Computed values

We ran HSE06 on Cs2KV3F12 in P-1 and found that its calculated lowest direct bandgap is 3.33 eV.

When α-sodium aluminate in R-3m, #166 is calculated with r²SCAN, the Na-projected mean phonon frequency is 253 1/cm, the Al-projected mean phonon frequency is 423 1/cm and the O-projected mean phonon frequency is 492 1/cm.

We ran r²SCAN on orthorhombic YCu2Si in Cmcm, #63 (remark: metallic, and in good metals electrons carry most of the heat) and found that its Pugh's ratio B/G is 2.50, its v_l is 5.12 km/s, its transverse acoustic velocity is 2.62 km/s, its Debye sound velocity v_D is 2.93 km/s, its θ_Debye is 345 K and its minimum phonon thermal conductivity is 0.90 W/mK.

We ran r2SCAN + spin-orbit coupling on YTiFe11C in Imm2 and found that its orbital magnetic moment of carbon with spins along the a axis is -0.002 μ_B.

We ran r2SCAN+rVV10 on BaSbBr in P21/m (at 300 K) and found that its median heat-carrier MFP is 14 nm, its κ-weighted median phonon speed is 1.6 km/s and its median heat-carrier lifetime is 8.7 ps.

When monoclinic HfZrNiSi2 in C2/m, #12 is calculated with r²SCAN, the unscreened plasma energy of the conduction electrons is 2.97 eV, the minimum Drude plasma frequency over polarization directions is 2.70 eV, the lowest plasmon energy ħω_pl is 18.62 eV, the solar absorptance α_s (opaque) is 48 %, the T_lum (film thickness 10 nm) is 26 % and the width of the hyperbolic frequency range is 0.00 eV.

We ran r2SCAN+rVV10 with HSE06 band edges on an O interstitial (O(i)) in molybdenum(VI) oxide-II in P21/m, #11 and found that its E_ZPL (hole capture, initial charge 0) is 1.75 eV, its Franck–Condon shift for hole capture at charge 0 is 1.07 eV, its average phonon energy for hole capture in charge state 0 is 69 meV, its HR factor S, lower limit (h⁺ capture, charge state 0) is 15.6 and its classical hole capture barrier (q = 0) is 0.11 eV.

When orthorhombic Ba3SnTeS4 in Cmcm, #63 is calculated with r2SCAN+rVV10, the calculated direct gap E_g,dir with spin-orbit coupling included is 2.16 eV.

We ran r²SCAN on tetragonal Sc4NiRu3 in P4/mmm, #123 and found that its plasma frequency is 5.04 eV, its root-mean-square Fermi velocity is 6.07 ×10⁵ m/s, its product of resistivity and mean free path is 12.7 ×10⁻¹⁶ Ω m², its smallest principal plasma frequency is 5.02 eV, its largest principal plasma frequency is 5.07 eV and its resistivity × MFP along the best axis is 12.6 ×10⁻¹⁶ Ω m².

We ran r²SCAN on tetragonal ScNiRuSi2 in I-4m2, #119 and found that its stiffness coefficient c11 is 258 GPa, its stiffness coefficient c12 is 139 GPa, its stiffness coefficient c13 is 107 GPa, its stiffness coefficient c33 is 299 GPa, its stiffness coefficient c44 is 84.3 GPa and its stiffness coefficient c66 is 123 GPa.

When Br vacancy in CsCdBr3 in P63/mmc is calculated with r2SCAN+rVV10 with HSE06 band edges (remark: further charges may be stable), the trap level E_t − E_v (+1/-1) is 2.92 eV and the trap depth E_c − E_t (+1/-1) is 1.20 eV.

When monoclinic Ca2Cr2O7 in C2/m, #12 is calculated with r2SCAN+U, the average on-site harmonic force constant for calcium is 119 N/m, the average on-site harmonic force constant for chromium is 673 N/m and the average on-site harmonic force constant for oxygen is 213 N/m.

We ran r2SCAN+rVV10 shifted to the HSE06 gap on trigonal CsNaCeBr6 in P-31c, #163 and found that its ordinary refractive index at 589 nm is 1.87 and its refractive index for 589 nm light polarised parallel to the c-axis is 1.86.

When tetragonal NbV2Ga4 in I4/mmm, #139 is calculated with r²SCAN, the plasma frequency is 2.37 eV, the root-mean-square Fermi velocity is 2.78 ×10⁵ m/s, the product of resistivity and mean free path is 27.8 ×10⁻¹⁶ Ω m², the smallest principal plasma frequency is 1.72 eV, the largest principal plasma frequency is 2.64 eV and the resistivity × MFP along the best axis is 23.0 ×10⁻¹⁶ Ω m².

When substitutional Mo on the C site (Mo(C)) in 4H-silicon carbide (2b site (1/3, 2/3, 0.44)) is calculated with HSE06 (remark: further charges may be stable), the emission bandwidth at 300 K for hole capture by a center of charge 0 is 0.37 eV.

We ran r²SCAN on the tetragonal Zr2NiPdCu2In2(101) surface in P-4m2, #115 (top layer half a layer of In, then 2 Cu) and found that its work function φ is 4.54 eV.